GaAl4As5 (R3m) by DFT-r2SCAN => calculated smallest direct gap 1.758 eV
Ba3Pa2As2O5 (I4/mmm) by DFT-HSE06 => calculated band gap 1.54 eV
PtRuP8F24 (R3m), (11-20) facet by r2SCAN+rVV10 => surface ionization energy 6.21 eV
Sr3Ca3As4P2 (P-62m) by r2SCAN+rVV10 => field gradient Vzz (P) 12.8 ×10²¹ V/m², field gradient's asymmetry (P) 0.00
6H-cadmium iodide (P-3m1) by r2SCAN+rVV10 => hole mass (in the ab plane) 1.2 m_e, hole mass (along c) 2.7 m_e
LaBiO2Se (P21/m), (010) facet, 6.1 Å thick by r2SCAN+D4 => calculated smallest direct gap 2.431 eV
Pa2CBr (R-3m), (0001) surface by r2SCAN+rVV10 => work function 4.19 eV
CdZnSn2Sb4 (I-4) by r2SCAN+SOC (remark: The undoped crystal's own electrons and holes change the coefficient by 10 μV/K or more up to 10¹⁹ per cm³ at 300 K, up to 10¹⁹ at 600 K and up to 10²⁰ at 900 K, and the second set's often at heavier doping and lower temperature too. Those values, of which some even have their sign reversed, hang on the gap, and on giving electrons and holes the same relaxation time. r2SCAN usually makes a gap too narrow) => undoped Seebeck coefficient with scattering by density of states (300 K) -46 μV/K, undoped Seebeck coefficient with scattering by density of states (600 K) -30 μV/K, undoped Seebeck coefficient with scattering by density of states (900 K) -30 μV/K
NiPd6Ga (Cmmm) by DFT-r2SCAN => elastic constant (C11) 207 GPa, elastic constant (C12) 154 GPa, elastic constant (C13) 145 GPa, elastic constant (C22) 208 GPa, elastic constant (C23) 153 GPa, elastic constant (C33) 199 GPa
Pb5S2SeTe2 (I4mm), at 2 GPa by DFT-HSE06 => volume 29.6 Å³/atom
FeSbS (P21/c), O on S's site by r2SCAN with HSE06 band edges => zero phonon line (hole capture at charge 0) 0.82 eV, relaxation energy (hole capture at charge 0) 0.21 eV, mean phonon energy (hole capture at charge 0) 33 meV, lower bound on the Huang Rhys factor (hole capture at charge 0) 6.6, classical barrier to nonradiative capture (hole capture at charge 0) 0.42 eV, emission peak if radiative (hole capture at charge 0) 0.60 eV
PdTi4S8 (F-43m) by DFT-HSE06 => calculated band gap 0.00 eV